Simulation summary

At the r²SCAN level, Ti4WIr5 [P4/mmm] shows a Ti 3d PDOS at EF (states/eV/Ti atom) of 1.17, a W 5d PDOS at EF (states/eV/W atom) of 0.70 and an Ir 5d PDOS at EF (states/eV/Ir atom) of 0.35.

According to r²SCAN, SrSc3As3 [P4/nmm] has a volume per atom of 25.0 Å³ per atom.

At the r²SCAN level, Y5ScMg4 [P4/mmm] shows a net magnetization of 0.00 μB/atom.

At the r²SCAN+rVV10 level, Fr2KAt3 [P-3m1] shows a me* of 0.28 m0.